DFT results

- orthorhombic BrLuS [Pmmn]: r²SCAN+rVV10 lowest Γ-point phonon frequency excluding acoustic modes (imaginary reported as negative) 40.61 cm^-1
- monoclinic C3IN [P21/m]: rVV10 lowest Γ-point phonon frequency excluding acoustic modes (imaginary reported as negative) 33.56 cm^-1
- Li5AgCu4 [Cmmm], -1.5% uniaxial strain along [100]: MACE-MPA-0 (machine-learned potential) lowest Γ-point phonon frequency excluding acoustic modes (imaginary reported as negative) 60.18 cm^-1
- tetragonal GaHf2Pb3 [P-4m2], under 3 GPa pressure: SevenNet-0 (machine-learned potential) lowest Γ-point phonon frequency excluding acoustic modes (imaginary reported as negative) 30.60 cm^-1
- monoclinic AlAs2In3P2 [C2]: DFT-PBEsol lowest Γ-point phonon frequency excluding acoustic modes (imaginary reported as negative) 60.69 cm^-1
- ScGe [Cmcm], +1.6% biaxial strain in the (001) plane: DFT (LDA) lowest Γ-point phonon frequency excluding acoustic modes (imaginary reported as negative) 110.7 cm^-1
- VCuN [P4/nmm], at 12 GPa: DFT-PBEsol lowest Γ-point phonon frequency excluding acoustic modes (imaginary reported as negative) 96.68 cm^-1
- hexagonal zinc telluride [P6422], (11-20)-plane biaxial strain: +2.4%: hybrid DFT (HSE06) lowest Γ-point phonon frequency excluding acoustic modes (imaginary reported as negative) 50.17 cm^-1
- orthorhombic AuNb [Pmma]: hybrid DFT (HSE06) lowest Γ-point phonon frequency excluding acoustic modes (imaginary reported as negative) 60.60 cm^-1
- Ti2Ag [I4/mmm], -2% uniaxial strain along [100]: hybrid DFT (HSE06) lowest Γ-point phonon frequency excluding acoustic modes (imaginary reported as negative) 125.9 cm^-1
- HfTaPd10 [C2/m]: DFT-PBEsol lowest Γ-point phonon frequency excluding acoustic modes (imaginary reported as negative) 77.45 cm^-1
- trigonal Be2Cd2SeTe3 [P3m1]: SevenNet-l3i5 (machine-learned potential) lowest Γ-point phonon frequency excluding acoustic modes (imaginary reported as negative) 26.91 cm^-1